First-principles data

Au$_5$Ge$_2$As$_3$ (P$\bar{1}$) by r²SCAN+rVV10 => cell volume 1635 Å³, number of atoms in the cell 80, volume per atom 20.44 Å³
AlB2-type manganese diboride by PET-OMATPES (a learned potential that was trained on r²SCAN), at its own relaxed structure and not DFT's => volume of the conventional unit cell 24.15 Å³, number of atoms in the cell 3
Na$_3$Lu$_2$Cl$_9$ (P1) by r²SCAN+rVV10 => volume of the unit cell 351.3 Å³, number of atoms in the cell 14
Ta$_2$P$_3$ (P$\bar{6}$m2) by DFT-PBEsol => unit cell volume (Z = 1) 82.02 Å³
samarium(III) nitride (P6$_3$mc) by DFT-PBE => cell volume V (4 atoms) 76.24 Å³
TiV$_2$TaSi$_4$ (Pmm2) by DFT-r2SCAN => unit-cell volume 113.7 Å³, number of formula units Z 1, volume per atom 14.21 Å³
Ba$_3$Zr$_2$Os$_2$O$_{12}$ (P6$_3$/mmc) by DFT-r2SCAN => cell volume V 560.5 Å³, number of formula units Z 2
ordered Mg$_{0.5}$Cd$_{0.5}$I$_2$ (Cm) by r²SCAN+rVV10 => unit cell volume 1539 Å³, number of atoms in the cell 36, volume per atom 42.76 Å³
KAu$_3$NI (P3m1) by PET-OMAD-S (machine-learned potential) => volume of the unit cell 164.6 Å³, number of atoms in the cell 6, volume per atom 27.44 Å³
HfZn$_3$ (I4/mmm) by MACE-MPA-0 (machine-learned potential) => conventional cell volume 263.5 Å³, number of atoms in the cell 16
neodymium sulfoiodide (P4/nmm) by r²SCAN+rVV10 => volume of the conventional unit cell 176.6 Å³, number of formula units Z 2
ordered HgSe$_{0.5}$Te$_{0.5}$ (P$\bar{4}$m2) by revTPSS => unit-cell volume 131.1 Å³, number of atoms in the cell 4
WSe3 (P4/nmm) by DFT-PBEsol => volume of the conventional unit cell 267.8 Å³, number of formula units Z 2, volume per atom 33.47 Å³
Fe$_2$RuBe$_2$Si$_3$ (P4/mmm) by DFT-r2SCAN => unit cell volume (Z = 1) 82.56 Å³, volume per atom 10.32 Å³
Pt$_2$AuAg$_8$ (C2/m) by DFT-r2SCAN => volume of the unit cell 370.3 Å³, number of atoms in the cell 22
PtPb4 (Ccce) by DFT-PBEsol => volume of the conventional unit cell 536.1 Å³, number of atoms in the cell 20, volume per atom 26.80 Å³
Au$_2$SbSe (Cm) by DFT-PBEsol => volume of the unit cell 170.6 Å³, number of formula units Z 2
In2Ga2SeTe3 (Fmm2) by DFT-PBEsol => unit cell volume (32 atoms) 878.4 Å³
TiBiSb (Fmmm) by DFT-r2SCAN => unit cell volume (24 atoms) 550.8 Å³, volume per atom 22.95 Å³
TaNiSi (F-43m) by DFT-PBEsol => cell volume V 176.5 Å³, number of atoms in the cell 12, volume per atom 14.71 Å³
Mn2Ni2H (Cmce) by DFT-r2SCAN => cell volume V (20 atoms) 206.4 Å³
Cs3H2F (P-3m1) by r²SCAN+D3(BJ)+SOC => conventional cell volume (6 atoms) 177.8 Å³
Mg$_2$Pt$_9$Ru (P4/mmm) by HISS => cell volume (12 atoms) 177.5 Å³, volume per atom 14.79 Å³
indium(II) selenide (Pnnm) by WC => volume of the conventional unit cell (Z = 4) 206.1 Å³